Calculated properties

DFT (r2SCAN) predicts that MoFeCo6 (P4/mmm) has an average volume of molybdenum atoms by Bader partitioning of 12.9 Å³, an average volume of iron atoms by Bader partitioning of 10.3 Å³ and an average volume of cobalt atoms by Bader partitioning of 11.1 Å³.

DFT (r2SCAN) predicts that ScTiZnAl (I-4m2) has an average volume of scandium atoms by Bader partitioning of 11.7 Å³, an average volume of titanium atoms by Bader partitioning of 14.0 Å³, an average volume of zinc atoms by Bader partitioning of 21.4 Å³ and an average volume of aluminum atoms by Bader partitioning of 22.1 Å³.

DFT (r2SCAN) predicts that AgPt5Si (No. 123) has an average volume of platinum atoms by Bader partitioning of 17.7 Å³, an average volume of silver atoms by Bader partitioning of 13.8 Å³ and an average volume of silicon atoms by Bader partitioning of 7.0 Å³.

DFT (r2SCAN) gives Ag2AuSb (No. 123) an average volume of silver atoms by Bader partitioning of 17.3 Å³, an average volume of gold atoms by Bader partitioning of 21.1 Å³ and an average volume of antimony atoms by Bader partitioning of 21.5 Å³.

r2SCAN+rVV10 predicts that CsKTiSe3 (C2/m) has an average volume of cesium atoms by Bader partitioning of 39.5 Å³, an average volume of potassium atoms by Bader partitioning of 22.9 Å³, an average volume of titanium atoms by Bader partitioning of 11.2 Å³ and an average volume of selenium atoms by Bader partitioning of 44.2 Å³.

DFT (r2SCAN) gives Al2CTe (No. 122) an average volume of aluminum atoms by Bader partitioning of 6.2 Å³, an average volume of carbon atoms by Bader partitioning of 24.5 Å³ and an average volume of tellurium atoms by Bader partitioning of 37.8 Å³.

r2SCAN+U+rVV10 predicts that KPbCrCl6 (P312) has an average volume of potassium atoms by Bader partitioning of 21.8 Å³, an average volume of lead atoms by Bader partitioning of 24.7 Å³, an average volume of chromium atoms by Bader partitioning of 9.2 Å³ and an average volume of chlorine atoms by Bader partitioning of 32.7 Å³.

DFT (r2SCAN) predicts that La2N2Zn (No. 139) has an average volume of lanthanum atoms by Bader partitioning of 20.7 Å³, an average volume of zinc atoms by Bader partitioning of 19.4 Å³ and an average volume of nitrogen atoms by Bader partitioning of 14.7 Å³.

r2SCAN+rVV10 gives AgP3S6 (No. 13) an average volume of silver atoms by Bader partitioning of 18.6 Å³, an average volume of phosphorus atoms by Bader partitioning of 12.5 Å³ and an average volume of sulfur atoms by Bader partitioning of 26.7 Å³.

r2SCAN+rVV10 gives C16H12F2N2O2 (No. 2) an average volume of carbon atoms by Bader partitioning of 9.0 Å³, an average volume of hydrogen atoms by Bader partitioning of 6.0 Å³, an average volume of oxygen atoms by Bader partitioning of 16.3 Å³, an average volume of nitrogen atoms by Bader partitioning of 18.2 Å³ and an average volume of fluorine atoms by Bader partitioning of 15.9 Å³.

DFT (r2SCAN) predicts that Co2LaSi (No. 194) has an average volume of lanthanum atoms by Bader partitioning of 24.8 Å³, an average volume of cobalt atoms by Bader partitioning of 15.1 Å³ and an average volume of silicon atoms by Bader partitioning of 19.2 Å³.

DFT (r2SCAN) predicts that BiO6SbSr2 (No. 14) has an average volume of strontium atoms by Bader partitioning of 16.7 Å³, an average volume of bismuth atoms by Bader partitioning of 17.0 Å³, an average volume of antimony atoms by Bader partitioning of 9.1 Å³ and an average volume of oxygen atoms by Bader partitioning of 14.6 Å³.

DFT (r2SCAN) gives Sc5As4S (I4/m) an average volume of scandium atoms by Bader partitioning of 11.0 Å³, an average volume of arsenic atoms by Bader partitioning of 29.6 Å³ and an average volume of sulfur atoms by Bader partitioning of 26.4 Å³.

r2SCAN+U gives BaNi2O15Sc8 (No. 36) an average volume of barium atoms by Bader partitioning of 24.6 Å³, an average volume of nickel atoms by Bader partitioning of 8.8 Å³, an average volume of scandium atoms by Bader partitioning of 8.3 Å³ and an average volume of oxygen atoms by Bader partitioning of 13.6 Å³.

DFT (r2SCAN) predicts that As2LaPtRh (No. 129) has an average volume of lanthanum atoms by Bader partitioning of 21.0 Å³, an average volume of platinum atoms by Bader partitioning of 21.4 Å³, an average volume of rhodium atoms by Bader partitioning of 18.7 Å³ and an average volume of arsenic atoms by Bader partitioning of 17.6 Å³.

DFT (r2SCAN) predicts that AlGaTi6 (No. 187) has an average volume of titanium atoms by Bader partitioning of 14.4 Å³, an average volume of gallium atoms by Bader partitioning of 22.6 Å³ and an average volume of aluminum atoms by Bader partitioning of 22.0 Å³.